Computed values

Calculations on Cu2 La3 Zn9 in No. 71 with r2SCAN meta-GGA yield an incompressibility of 74 GPa.

Calculations on Mg3 S1 Te2 in No. 156 with GAM yield a ΔHf of -0.58 eV atom⁻¹.